First-principles data

Fe₈V₄Tb(101) (I4/mmm), V termination above 4 Fe by r2SCAN meta-GGA -> WF 4.2 eV
CuAg₈(001) (P-1), 6.1 Å thick film by GGA-PBEsol (remark: doubtful) -> WF 4.3 eV
Ba₂Ge₃(010) (Cmcm) by r2SCAN meta-GGA -> WF 1.9 eV
Al₂Cu₃Au₂, film with its surfaces parallel to the (001) planes, approximately 13 Å thick, indexed in the ordered unit cell, with Si on the outermost Al sites by GGA-PBEsol -> WF 5.1 eV
Zr₁₃S₂₄(001) (P-1), S (out of 4 S) termination above half a layer of Zr, 3 S (out of 4 S), 2 Zr, 4 S, 2 Zr, 4 S and 3 Zr by r2SCAN meta-GGA -> WF 4.8 eV
Ag₂Ca₃(100) (P4/mbm), 8.0 Å thick film by vdW-DF-cx -> WF 3.0 eV
ReV₃(111) (Fm-3m) by r2SCAN meta-GGA -> WF 3.8 eV
Mg10Ir19B16 (I-43m), (110) surface, ending in Mg4Ir3B4 over 2 Ir by r2SCAN meta-GGA -> WF 4.1 eV